Calculated properties

Crystal & Space group & Theory & Result \\
\hline
Sr2CaLaNi8 & R3m, rhombohedral & GGA-PBEsol & volume of the conventional unit cell (hexagonal axes) 563.8 Å³; number of atoms in the cell 36 \\
AlBSb2 & R3m, rhombohedral & PET-MAD-S 1.6 (machine-learned potential) & cell volume V (hexagonal axes) 283.3 Å³; number of atoms in the cell 12 \\
K2GeBr6 & I4/m, tetragonal & SevenNet-l3i5 (machine-learned potential) & volume of the unit cell 591.1 Å³; number of formula units Z 2; volume per atom 32.84 Å³ \\
PtOF2 & Cc, monoclinic & r2SCAN+rVV10 & cell volume (Z = 4) 183.5 Å³; volume per atom 11.47 Å³ \\
Al2Te3 (aluminium telluride) & I4_1md, tetragonal & HSE & unit-cell volume (Z = 4) 717.1 Å³ \\
Ti2TaWAl8 & Imm2, orthorhombic & GGA-PBEsol & volume of the conventional unit cell 370.5 Å³; number of atoms in the cell 24 \\
Sb4B2O9 & P2_1, monoclinic & HSE & cell volume V (30 atoms) 706.2 Å³; volume per atom 23.54 Å³ \\
FeNiB2 & Pmc2_1, orthorhombic & GGA-PBEsol & conventional cell volume 61.31 Å³; number of formula units Z 2 \\
NiSnS3 & R3m, rhombohedral & rev-vdW-DF2 & unit cell volume (hexagonal axes, 15 atoms) 277.1 Å³; volume per atom 18.47 Å³ \\
Y2Co2SiGe & Imma, orthorhombic & r²SCAN & unit cell volume 426.0 Å³; number of formula units Z 4; volume per atom 17.75 Å³ \\
Y4Rh7Bi6 & Im-3m, cubic & r²SCAN & unit cell volume 712.6 Å³; number of atoms in the cell 34; volume per atom 20.96 Å³ \\
Ta2NbW2Mo & I4mm, tetragonal & GGA-PBEsol & unit cell volume (24 atoms) 393.4 Å³ \\